| Formula | Symmetry | Theory | Result |
|---|---|---|---|
| Ge3Si13 | P1 | r²SCAN | elastic constant (C24) -6.7 GPa; elastic constant (C25) 7.0 GPa; elastic constant (C26) 13.0 GPa; elastic constant (C34) 9.9 GPa; elastic constant (C35) 5.3 GPa; elastic constant (C36) -7.9 GPa |
| LaRu₂Sn₂ | I4/mmm | r²SCAN | elastic constant (C11) 159 GPa; elastic constant (C12) 102 GPa; elastic constant (C13) 77.0 GPa; elastic constant (C33) 164 GPa; elastic constant (C44) 34.1 GPa; elastic constant (C66) 60.4 GPa |
| Ru3Al2B2 | Cmmm | r²SCAN | elastic constant (C44) 116 GPa; elastic constant (C55) 150 GPa; elastic constant (C66) 102 GPa |
| MgMnV2O6 | Cm | r²SCAN+U | elastic constant (C11) 204 GPa; elastic constant (C12) 107 GPa; elastic constant (C13) 86.7 GPa; elastic constant (C22) 221 GPa; elastic constant (C23) 95.4 GPa; elastic constant (C33) 225 GPa |
| CrZr3S6 | R-3 | r²SCAN | elastic constant (C11) 140 GPa; elastic constant (C12) 33.5 GPa; elastic constant (C13) 23.1 GPa; elastic constant (C33) 89.3 GPa; elastic constant (C44) 35.0 GPa; elastic constant (C14) -0.4 GPa |
| antipovite (Cu₅O₂(PO₄)₂) | - | r²SCAN | elastic constant (C44) 61.5 GPa; elastic constant (C55) 46.6 GPa; elastic constant (C66) 52.7 GPa; elastic constant (C14) 2.9 GPa; elastic constant (C15) -22.3 GPa; elastic constant (C16) -17.1 GPa |
| Ba₃In₂O₅F₂ | I4/mmm | r²SCAN | elastic constant (C11) 163 GPa; elastic constant (C12) 88.4 GPa; elastic constant (C13) 64.4 GPa; elastic constant (C33) 130 GPa; elastic constant (C44) 30.9 GPa; elastic constant (C66) 60.3 GPa |
| Ba₂LaReO₆ | Fm-3m | r²SCAN | elastic constant (C11) 239 GPa; elastic constant (C12) 87.6 GPa; elastic constant (C44) 28.3 GPa |
| C₄H₆N₂O₇SSr | P-1 | r²SCAN+rVV10 | elastic constant (C11) 62.9 GPa; elastic constant (C12) 15.1 GPa; elastic constant (C13) 15.0 GPa; elastic constant (C22) 90.6 GPa; elastic constant (C23) 13.1 GPa; elastic constant (C33) 53.9 GPa |
| LaPtGaSi | Cmcm | r²SCAN | elastic constant (C44) 61.9 GPa; elastic constant (C55) 43.8 GPa; elastic constant (C66) 58.9 GPa |
| C8H7ClFNO | Cc | r²SCAN+rVV10 | elastic constant (C11) 16.1 GPa; elastic constant (C12) 17.9 GPa; elastic constant (C13) 11.0 GPa; elastic constant (C22) 27.0 GPa; elastic constant (C23) 5.6 GPa; elastic constant (C33) 23.0 GPa |
| Sc₃Ti | P6₃/mmc | r²SCAN | elastic constant (C11) 110 GPa; elastic constant (C12) 47.3 GPa; elastic constant (C13) 37.0 GPa; elastic constant (C33) 97.0 GPa; elastic constant (C44) 30.8 GPa |
| CaCd₂As₂ | P-3m1 | r²SCAN | elastic constant (C11) 110 GPa; elastic constant (C12) 38.1 GPa; elastic constant (C13) 29.5 GPa; elastic constant (C33) 89.4 GPa; elastic constant (C44) 29.1 GPa; elastic constant (C14) 0.1 GPa |
| Ca₂Au₃InAl₄ | P-4m2 | r²SCAN | elastic constant (C11) 121 GPa; elastic constant (C12) 46.5 GPa; elastic constant (C13) 71.4 GPa; elastic constant (C33) 121 GPa; elastic constant (C44) 31.1 GPa; elastic constant (C66) 28.2 GPa |
| C₄H₁₀I₃NZr | P-1 | r²SCAN+rVV10 | elastic constant (C11) 21.0 GPa; elastic constant (C12) 3.1 GPa; elastic constant (C13) 7.3 GPa; elastic constant (C22) 11.5 GPa; elastic constant (C23) 3.2 GPa; elastic constant (C33) 23.5 GPa |
| Ca₂RuSbO₆ | P2₁/c | r²SCAN | elastic constant (C46) 3.8 GPa |
| BaNiSnGe2 | I4mm | r²SCAN | elastic constant (C11) 116 GPa; elastic constant (C12) 52.8 GPa; elastic constant (C13) 45.7 GPa; elastic constant (C33) 115 GPa; elastic constant (C44) 46.0 GPa; elastic constant (C66) 43.0 GPa |
| Ba₂Ga₂SiO₇ | P2₁ | r²SCAN | elastic constant (C46) -0.8 GPa |
| CsSF5 | P21/m | r²SCAN | elastic constant (C11) 13.2 GPa; elastic constant (C12) 11.3 GPa; elastic constant (C13) 9.2 GPa; elastic constant (C22) 19.5 GPa; elastic constant (C23) 8.4 GPa; elastic constant (C33) 24.4 GPa |
| Sc₃AsN | Cmcm | r²SCAN | elastic constant (C11) 252 GPa; elastic constant (C12) 59.4 GPa; elastic constant (C13) 64.7 GPa; elastic constant (C22) 176 GPa; elastic constant (C23) 77.8 GPa; elastic constant (C33) 264 GPa |
| Sr₃Ag₂Fe₂O₅S₂ | I4/mmm | r²SCAN | elastic constant (C11) 168 GPa; elastic constant (C12) 107 GPa; elastic constant (C13) 61.4 GPa; elastic constant (C33) 116 GPa; elastic constant (C44) 48.7 GPa; elastic constant (C66) 82.7 GPa |
| Sr₂IrAuN | P4/mmm | r²SCAN | elastic constant (C11) 118 GPa; elastic constant (C12) 28.4 GPa; elastic constant (C13) 37.0 GPa; elastic constant (C33) 371 GPa; elastic constant (C44) 24.5 GPa; elastic constant (C66) 24.8 GPa |
| Pd₄CuAl₅ | P4/mmm | r²SCAN | elastic constant (C11) 202 GPa; elastic constant (C12) 145 GPa; elastic constant (C13) 142 GPa; elastic constant (C33) 215 GPa; elastic constant (C44) 94.7 GPa; elastic constant (C66) 93.7 GPa |
| xenotime-type ScPO₄ | - | r²SCAN | elastic constant (C11) 300 GPa; elastic constant (C12) 43.8 GPa; elastic constant (C13) 123 GPa; elastic constant (C33) 417 GPa; elastic constant (C44) 104 GPa; elastic constant (C66) 37.6 GPa |
| La2Au3ZnGa4 | P-4m2 | r²SCAN | elastic constant (C11) 159 GPa; elastic constant (C12) 46.0 GPa; elastic constant (C13) 83.6 GPa; elastic constant (C33) 133 GPa; elastic constant (C44) 44.7 GPa; elastic constant (C66) 29.5 GPa |
| Y₂GaGe | Amm2 | r²SCAN | elastic constant (C11) 163 GPa; elastic constant (C12) 51.8 GPa; elastic constant (C13) 28.0 GPa; elastic constant (C22) 140 GPa; elastic constant (C23) 42.5 GPa; elastic constant (C33) 173 GPa |
| Ca₆Mg₅Al₂Si₁₁O₃₆ | P1 | r²SCAN | elastic constant (C45) -11.8 GPa; elastic constant (C46) -2.8 GPa; elastic constant (C56) -2.2 GPa |
| LaMg5Pd2 | Immm | r²SCAN | elastic constant (C44) 16.0 GPa; elastic constant (C55) 17.8 GPa; elastic constant (C66) 38.0 GPa |
| A-site-ordered perovskite HoCu₃Fe₄O₁₂ | Im-3 | r²SCAN+U | elastic constant (C11) 345 GPa; elastic constant (C12) 146 GPa; elastic constant (C44) 104 GPa |
| NiAs-type PdSb | - | r²SCAN | elastic constant (C11) 154 GPa; elastic constant (C12) 112 GPa; elastic constant (C13) 82.6 GPa; elastic constant (C33) 176 GPa; elastic constant (C44) 43.8 GPa |
| C8H7N5O2 | P-1 | r²SCAN+rVV10 | elastic constant (C11) 17.6 GPa; elastic constant (C12) 6.5 GPa; elastic constant (C13) 5.1 GPa; elastic constant (C22) 21.0 GPa; elastic constant (C23) 16.7 GPa; elastic constant (C33) 24.1 GPa |
| Ag₂Zn₂TeO₆ | C2/m | r²SCAN | elastic constant (C44) 5.3 GPa; elastic constant (C55) 6.2 GPa; elastic constant (C66) 49.0 GPa; elastic constant (C15) 1.6 GPa; elastic constant (C25) 6.9 GPa; elastic constant (C35) 24.1 GPa |